Calculated properties

Eu(PF$_{6}$)Cl (space group #129) / r2SCAN+rVV10 (remark: the magnetic order is undecided) / magnetic moment 0.78 μB per atom
GdBi$_{2}$O$_{4}$F (space group #119) / r2SCAN / magnetic moment 0.00 μB per atom
K$_{4}$Zn$_{3}$Sb$_{3}$ (space group #160) / r2SCAN+rVV10 / magnetic moment 0.00 μB per atom
Ag2InTaTe4 (space group I-42m) / r2SCAN+rVV10 / magnetic moment 0.00 μB per atom
CsNbBr$_{3}$ (space group #194) / HSE06 / magnetic moment 0.00 μB per atom
ordered LuOI$_{0.5}$Br$_{0.5}$ (space group #129) / rev-vdW-DF2 / magnetic moment 0.00 μB per atom
CsLaFe$_{2}$O$_{5}$ (space group #14) / r2SCAN+U / magnetic moment 0.00 μB per atom
Nd$_{4}$Ti$_{3}$O$_{12}$ (space group #148) / r2SCAN (remark: 4f moments left out) / magnetic moment 0.00 μB per atom